Simulation summary

GGA-PBE gives MgNiO2 (magnesium nickel oxide) (space group P-3m1) a conventional cell volume of 112.4 Å³ and a number of atoms in the cell of 12. GGA-PBE predicts that Mg3ZnO4 (magnesium zinc oxide) (space group I4/mmm) has a volume of the conventional unit cell of 311.8 Å³ and a number of formula units Z of 4. r²SCAN gives Sc2ZrN (space group P63/mmc) a volume of the unit cell of 142.3 Å³ and a number of formula units Z of 2. r²SCAN predicts that Y2Ni4Al3 (space group Cmce) has a cell volume V of 564.1 Å³, a number of formula units Z of 4 and a volume per atom of 15.67 Å³. r²SCAN gives WMo11 (space group Immm) a cell volume V (Z = 2) of 377.3 Å³. GGA-PBE gives LaPO4 (lanthanum phosphate) (space group P6222) a cell volume V (18 atoms) of 298.3 Å³. GGA-PBEsol predicts that CdGaSn2 (space group P4/mmm) has a volume of the conventional unit cell (4 atoms) of 92.65 Å³. r²SCAN predicts that La2NiP2 (lanthanum nickel phosphide) (space group P63/mmc) has a volume of the unit cell of 224.8 Å³ and a number of atoms in the cell of 10. PET-OMat-S (machine-learned potential) predicts that Ni2V2O7 (nickel pyrovanadate) (space group C2/m) has a cell volume of 270.5 Å³ and a number of atoms in the cell of 22. Stillinger-Weber (force field) gives Zn4SeS3 (space group P-43m) a conventional cell volume of 166.5 Å³ and a number of formula units Z of 1. r²SCAN+rVV10 gives BiB2Se6 (space group P-1) a cell volume of 495.2 Å³ and a number of formula units Z of 2. r²SCAN gives Na4Ho3BiO8 (sodium holmium bismuth oxide) (space group R-3m) a volume of the unit cell (hexagonal axes) of 667.7 Å³, a number of formula units Z of 3 and a volume per atom of 13.91 Å³. LDA predicts that AlIn3Sb4 (space group P-43m) has a cell volume (8 atoms) of 254.6 Å³. GGA-PBE predicts that NdCoB2 (neodymium cobalt boride) (space group Pmn21) has a unit-cell volume (Z = 2) of 101.6 Å³. r²SCAN+U+rVV10 predicts that RbMn(O2)Cl3 (space group Pcca) has a cell volume V of 647.9 Å³, a number of atoms in the cell of 28 and a volume per atom of 23.14 Å³. r²SCAN+rVV10 gives Ba4VN4 (barium vanadium nitride) (space group P-1) a cell volume of 398.7 Å³ and a number of atoms in the cell of 18.